Simulation summary

compound & method & E(lowest collinear) − E(noncollinear) [meV per magnetic atom] & non-collinear energy gain ΔE at fixed cell and atomic positions [meV per magnetic atom] & stabilisation energy of non-coplanar magnetic order with respect to the lowest-energy planar or collinear order [meV per magnetic atom] & energy gain of the lowest magnetic state found (collinear or noncollinear) over the trial's own order [meV per magnetic atom] & stabilisation of the most favourable collinear or non-collinear magnetic structure with respect to FM [meV per magnetic atom] \\
\hline
L12 Mn$_3$Ge & LDA & 43.5 & 43.5 & 0.0 & 54.3 & 121 \\